Simulation summary

r²SCAN run on ScTi2Co3 (P4/mmm) finished: cell volume V (Z = 1) = 84.36 Å³
GGA-PBEsol run on Ba2Sr3Nb4O15 (P3m1) finished: unit-cell volume (24 atoms) = 324.4 Å³, volume per atom = 13.52 Å³
HSE12s run on FeIrNiGa (F-43m) (remark: doubtful) finished: cell volume (16 atoms) = 215.0 Å³
r²SCAN run on Ac2YTl3Te6 (C2/m) finished: volume of the conventional unit cell (Z = 2) = 932.3 Å³
PET-OMat-S (machine-learned potential) run on Rh2Pd3Pt3 (C222) finished: unit cell volume (16 atoms) = 240.8 Å³
LDA run on Co (P6/mmm) finished: unit cell volume (3 atoms) = 30.57 Å³
GGA-PBE run on Hg2SbCl (R3m) finished: unit cell volume (hexagonal axes) = 431.7 Å³, number of formula units Z = 3
GGA-PBE run on Cs3Sr2H7 (I4/mmm) finished: unit-cell volume (24 atoms) = 606.7 Å³
r2SCAN+rVV10 run on Tl2ZnTe4 (I-42d) finished: conventional cell volume = 951.2 Å³, number of formula units Z = 4
MACE-MPA-0 (machine-learned potential) run on HgPb2TeO6 (Fm-3m) finished: unit cell volume (40 atoms) = 603.5 Å³
r2SCAN+rVV10 run on WO(P2O7) (C2/m) finished: unit-cell volume = 533.7 Å³, number of atoms in the cell = 44, volume per atom = 12.13 Å³
SCAN run on Al2PtPd (P4/mmm) finished: cell volume = 55.77 Å³, number of formula units Z = 1